Calculated properties

Ca2CdO3 (space group P-3m1) | optB88-vdW | cell volume: 82.59 Å³ | number of atoms in the cell: 6
Sc5Rh4Cu (space group P4/mmm) | optPBE-vdW | unit-cell volume (Z = 1): 170.2 Å³
Na3TcF8 (space group Pm-3m) | DFT-r2SCAN | volume of the conventional unit cell: 141.1 Å³ | number of atoms in the cell: 12 | volume per atom: 11.76 Å³
Ge2SeTe (space group R-3m) | PET-MAD-S 1.6 (machine-learned potential) | conventional cell volume (hexagonal axes): 294.4 Å³ | number of formula units Z: 3
ScAlN2 (space group R-3m) | DFT-PBE | unit cell volume (hexagonal axes): 119.7 Å³ | number of formula units Z: 3
ScBN2 (space group I-42d) | DFT-r2SCAN | unit cell volume: 137.3 Å³ | number of formula units Z: 4 | volume per atom: 8.580 Å³
Ti4MoCo (space group Cmmm) | MACE-MPA-0 (machine-learned potential) | unit-cell volume: 182.3 Å³ | number of formula units Z: 2
NaBeSb (space group P6_3/mmc) | DFT-r2SCAN | cell volume V: 138.7 Å³ | number of atoms in the cell: 6
HfSi3C2Ge2 (space group P3m1) | MACE-MPA-0 (machine-learned potential) | volume of the unit cell: 120.6 Å³ | number of formula units Z: 1
Re2S3Te (space group P3m1) | PBE+D3(BJ) | unit cell volume: 111.7 Å³ | number of formula units Z: 1 | volume per atom: 18.62 Å³
Al8P5Sb3 (space group Amm2) | DFT-PBEsol | conventional cell volume: 748.4 Å³ | number of formula units Z: 2
LaCu4Ga (space group Cmmm) | DFT (LDA) | conventional cell volume: 183.0 Å³ | number of formula units Z: 2 | volume per atom: 15.25 Å³
Sn3Si4Ge7 (space group R3m) | CHGNet 0.3.0 (machine-learned potential) (remark: doubtful: it relaxed to a cell whose proportions differ from the given one's by over 8%) | unit cell volume (hexagonal axes, Z = 3): 1052 Å³
WRe2Ni2Os (space group Pmma) | DFT-r2SCAN | unit-cell volume: 160.2 Å³ | number of atoms in the cell: 12 | volume per atom: 13.35 Å³
Cu6TaVTe8 (space group P-4m2) | PET-OMat-S (machine-learned potential) | volume of the conventional unit cell (Z = 1): 423.9 Å³ | volume per atom: 26.50 Å³
Sb2Se2Te (space group R-3m) | PBE+D3(BJ) | unit cell volume (hexagonal axes): 417.9 Å³ | number of atoms in the cell: 15
Li3Ba2MgSb4 (space group P-4m2) | r2SCAN+rVV10 | volume of the unit cell (Z = 1): 275.4 Å³ | volume per atom: 27.54 Å³
SrTiO3 (space group Amm2) | PET-OMAD-S (machine-learned potential) | conventional cell volume (10 atoms): 117.9 Å³
NaY15In15AsO48 (space group P1) | DFT-HSE06 | unit cell volume (80 atoms): 1021 Å³
Ru3AlNi2 (space group P3m1) | DFT-PBEsol | unit-cell volume (6 atoms): 75.27 Å³
LaScPtSi2 (space group I-4m2) | PET-MAD-S 1.6 (machine-learned potential) | unit cell volume (Z = 2): 199.0 Å³
zinc-blende SiC | PET-OMAD-S+D3(BJ) (machine-learned potential) | unit cell volume (Z = 4): 81.29 Å³
alpha-RuP4 | DFT (LDA) | volume of the unit cell: 149.8 Å³ | number of formula units Z: 2
KYSe2 (space group R-3m) | DFT-r2SCAN | unit cell volume (hexagonal axes, 12 atoms): 348.7 Å³
TiN (space group P63/mmc) | vdW-DF-C09 | unit cell volume (Z = 2): 37.65 Å³
TiPtSi (space group P-62m) | SevenNet-l3i5 (machine-learned potential) | unit cell volume (9 atoms): 134.9 Å³
TiIrGe (space group P6_3/mmc) | DFT-r2SCAN | volume of the conventional unit cell (6 atoms): 89.01 Å³ | volume per atom: 14.83 Å³
Sn2GeO4 (space group Pbam) | r2SCAN+rVV10 | unit cell volume: 435.4 Å³ | number of formula units Z: 4
Ca3Ni2Ga3 (space group C2/m) | r2SCAN+rVV10 | conventional cell volume: 330.4 Å³ | number of atoms in the cell: 16 | volume per atom: 20.65 Å³
Ca4BiAsBr2 (space group P2/m) | r2SCAN+rVV10 | unit cell volume: 240.5 Å³ | number of formula units Z: 1
Ba3GeO5 (space group I4/mcm) | DFT-PBE | unit cell volume: 645.0 Å³ | number of formula units Z: 4 | volume per atom: 17.92 Å³
AgScCdAl (space group Pmmm) | DFT-r2SCAN | conventional cell volume (4 atoms): 76.67 Å³ | volume per atom: 19.17 Å³